First-principles data

BaGa<sub>2</sub>Te<sub>2</sub>S<sub>2</sub> [Cccm] by r²SCAN+rVV10 -> isochoric heat capacity (50 K) 68.6 J/(mol K), isochoric heat capacity (100 K) 117.6 J/(mol K), isochoric heat capacity (200 K) 154.0 J/(mol K), isochoric heat capacity (298 K) 164.5 J/(mol K), isochoric heat capacity (600 K) 172.2 J/(mol K), isochoric heat capacity (1000 K) 173.6 J/(mol K)
Ag2VO2(AsO4) [P-1] by DFT-r2SCAN -> isochoric heat capacity (50 K) 56 J/(mol K), isochoric heat capacity (100 K) 100 J/(mol K), isochoric heat capacity (200 K) 158 J/(mol K), isochoric heat capacity (298 K) 190 J/(mol K), isochoric heat capacity (600 K) 229 J/(mol K), isochoric heat capacity (1000 K) 241 J/(mol K)
SmZnPO [R-3m] by DFT-r2SCAN -> isochoric heat capacity (50 K) 21.2 J/(mol K), isochoric heat capacity (100 K) 48.0 J/(mol K), isochoric heat capacity (200 K) 76.8 J/(mol K), isochoric heat capacity (298 K) 87.6 J/(mol K), isochoric heat capacity (600 K) 96.4 J/(mol K), isochoric heat capacity (1000 K) 98.4 J/(mol K)
niobium oxytrifluoride (NbOF3) [Cmcm] by r²SCAN+rVV10 -> isochoric heat capacity (50 K) 20.0 J/(mol K), isochoric heat capacity (100 K) 49.5 J/(mol K), isochoric heat capacity (200 K) 83.0 J/(mol K), isochoric heat capacity (298 K) 99.0 J/(mol K), isochoric heat capacity (600 K) 116.5 J/(mol K), isochoric heat capacity (1000 K) 121.5 J/(mol K)